Calculated properties

According to r2SCAN, slawsonite (SrAl2Si2O8) has a hole mass (at 5° from c) of 9.0 m_e, a hole mass (along b) of 15 m_e and a hole mass (at 5° from the normal to the bc plane) of 18 m_e.

At the r2SCAN level, Rb2SrNpO4 in P2/m shows a hole mass (along b) of 4.0 m_e and a hole mass (at 11° from [10−1]) of 34 m_e.

According to r²SCAN+rVV10, Na2AgCeCl8 in P-1 has a hole mass (along c) of 6.7 m_e and a hole mass (at 3° from [1−10]) of 18 m_e.

At the r²SCAN+rVV10 level, FrLiS in P4/nmm shows a hole mass (in the ab plane) of 1.1 m_e.